Calculated properties

Task: estimate the r2SCAN+rVV10 result for Ga2PaCl8 (space group No. 12).
Answer: volume of the unit cell (Z = 2) 608.7 Å³

Task: estimate the PBEsol result for Cd2CuZnO4 (space group No. 111).
Answer: volume of the unit cell 105.4 Å³, number of atoms in the cell 8 and volume per atom 13.17 Å³

Task: estimate the MACE-MPA-0+D3(BJ) (machine-learned potential) result for Ge2AsP (space group No. 8).
Answer: volume of the unit cell 525.2 Å³, number of atoms in the cell 24 and volume per atom 21.88 Å³

Q: What does optB88-vdW give for Mo2AlSb3 (space group No. 115)?
A: The volume of the unit cell (6 atoms) is 120.1 Å³.

Q: What does r²SCAN give for ZrHfN2 (space group No. 123)?
A: The volume of the unit cell (4 atoms) is 47.28 Å³ and the volume per atom is 11.82 Å³.

Q: What does r²SCAN give for Rh3CuGa2 (space group No. 164)?
A: The volume of the unit cell is 79.20 Å³ and the number of atoms in the cell is 6.

Task: estimate the r²SCAN result for Au2CuIn (space group No. 123).
Answer: volume of the unit cell 68.12 Å³ and number of atoms in the cell 4

Q: What does PBEsol give for Sn2SiGe2 (space group R3m)?
A: The volume of the unit cell (hexagonal axes) is 802.1 Å³, the number of formula units Z is 6 and the volume per atom is 26.74 Å³.

Task: estimate the r2SCANh result for Ba4AsTe2Br (space group No. 139).
Answer: volume of the unit cell (16 atoms) 667.0 Å³

Task: estimate the LDA result for Mo2Ga (space group I4/mmm).
Answer: volume of the unit cell 88.46 Å³ and number of formula units Z 2

Q: What does PBE+U give for EuGa2P2 (space group No. 10)?
A: The volume of the unit cell is 449.6 Å³ and the number of atoms in the cell is 20.

Task: estimate the r²SCAN result for Rb4LiI5 (space group Immm).
Answer: volume of the unit cell (20 atoms) 918.2 Å³ and volume per atom 45.91 Å³

Q: What does SevenNet-l3i5 (machine-learned potential) give for MgIr2Sn (space group No. 225)?
A: The volume of the unit cell is 258.4 Å³ and the number of formula units Z is 4.

Q: What does r²SCAN give for Y2Ir6P (space group R-3m)?
A: The volume of the unit cell (hexagonal axes, 54 atoms) is 929.9 Å³.

Task: estimate the r2SCAN+rVV10 result for RhSeBr (space group No. 156).
Answer: volume of the unit cell 66.88 Å³ and number of atoms in the cell 3

Task: estimate the WC result for SnGeO4 (space group No. 65).
Answer: volume of the unit cell 129.3 Å³, number of atoms in the cell 12 and volume per atom 10.78 Å³

Q: What does rev-vdW-DF2 give for TaNbS2Te2 (space group P3m1)?
A: The volume of the unit cell (6 atoms) is 138.9 Å³.

Q: What does LDA give for ZnTe (zinc telluride) (space group No. 186)?
A: The volume of the unit cell is 320.1 Å³, the number of atoms in the cell is 12 and the volume per atom is 26.67 Å³.

Q: What does r²SCAN give for Ca3Al2O6 (C3A) (space group No. 4)?
A: The volume of the unit cell (Z = 2) is 301.0 Å³ and the volume per atom is 13.68 Å³.

Q: What does r²SCAN give for Ag8Al7IrO16 (space group P-3m1)?
A: The volume of the unit cell (32 atoms) is 360.6 Å³.

Task: estimate the EAM (force field) result for Zr5Ta (space group No. 189).
Answer: volume of the unit cell (6 atoms) 134.2 Å³ and volume per atom 22.36 Å³

Task: estimate the PBEsol result for SbGaPAs (space group No. 25).
Answer: volume of the unit cell 103.2 Å³ and number of atoms in the cell 4

Task: estimate the MACE-MPA-0 (machine-learned potential) result for Sr2MnFeO6 (space group No. 123).
Answer: volume of the unit cell 119.4 Å³ and number of atoms in the cell 10

Q: What does r²SCAN give for Li2BiSbO6 (space group No. 13)?
A: The volume of the unit cell (Z = 2) is 230.4 Å³.

Q: What does r2SCAN+U give for Cr4Ti5SiO18 (space group No. 2)?
A: The volume of the unit cell is 279.7 Å³ and the number of atoms in the cell is 28.

Task: estimate the PBEsol result for cubic perovskite BaMoO3.
Answer: volume of the unit cell (5 atoms) 64.54 Å³

Q: What does HSE06 give for Co2NiSi3P6 (space group C2)?
A: The volume of the unit cell (24 atoms) is 389.8 Å³ and the volume per atom is 16.24 Å³.

Q: What does r²SCAN give for LaCoSi (space group P4/nmm)?
A: The volume of the unit cell is 121.3 Å³ and the number of atoms in the cell is 6.

Task: estimate the r2SCAN+rVV10 result for ZnIn22SnO32 (space group No. 111).
Answer: volume of the unit cell 781.8 Å³ and number of atoms in the cell 56

Q: What does r²SCAN give for YIrSb (space group No. 62)?
A: The volume of the unit cell (Z = 4) is 254.5 Å³.

Q: What does PET-OMAD-S (machine-learned potential) give for LaRu2SiAs (space group No. 107)?
A: The volume of the unit cell is 177.8 Å³ and the number of formula units Z is 2.

Q: What does r²SCAN give for Ba2Sc2O5 (space group C2/m)?
A: The volume of the unit cell (Z = 2) is 298.6 Å³ and the volume per atom is 16.59 Å³.